Calculated properties

Y2Ga2AlN5 in R-3m; DFT-r2SCAN; lowest zone-center optical phonon frequency (negative if imaginary): -142.0 1/cm
LaY<sub>2</sub>NC<sub>2</sub> in P-3m1, +1% biaxial strain in the (0001) plane; DFT-HSE06; lowest zone-center optical phonon frequency (negative if imaginary): 98.76 1/cm
PbTe<sub>2</sub> in I4/mcm, +4.5% shear strain between [110] and [001]; DFT (LDA); lowest zone-center optical phonon frequency (negative if imaginary): -27.79 1/cm
Li<sub>2</sub>In<sub>2</sub>TeSe<sub>3</sub> in C2; DFT-HSE06; lowest zone-center optical phonon frequency (negative if imaginary): 60.06 1/cm
ZrCo<sub>2</sub>P<sub>2</sub> in P-3m1, +1% uniaxial strain along [11-20]; DFT-HSE06; lowest zone-center optical phonon frequency (negative if imaginary): 179.1 1/cm
Rh<sub>3</sub>AsP in I2<sub>1</sub>2<sub>1</sub>2<sub>1</sub>, +1.6% biaxial strain in the (100) plane; DFT-PBEsol; lowest zone-center optical phonon frequency (negative if imaginary): -76.33 1/cm
C<sub>9</sub>H<sub>5</sub>N in P-1, at 2 GPa; r2SCAN+D3(BJ); lowest zone-center optical phonon frequency (negative if imaginary): 41.71 1/cm
L12 Ni3Fe in Pm-3m; HSE12s; lowest zone-center optical phonon frequency (negative if imaginary): 211.1 1/cm
rock-salt YN in Fm-3m, +3.6% shear strain between [001] and [110]; SG4; lowest zone-center optical phonon frequency (negative if imaginary): 179.8 1/cm
TaNS in C2/m; DFT-HSE06; lowest zone-center optical phonon frequency (negative if imaginary): 22.07 1/cm
BaScCuTe3 in P21/m; PET-OMat-S (machine-learned potential); lowest zone-center optical phonon frequency (negative if imaginary): 32.97 1/cm; κ<sub>l</sub>,avg (300 K): 0.943 W/(m K); average lattice thermal conductivity of the isotopically pure crystal at 300 K: 0.946 W/(m K)
B8 AlP, at 2 GPa; DFT-PBEsol; lowest zone-center optical phonon frequency (negative if imaginary): 198.8 1/cm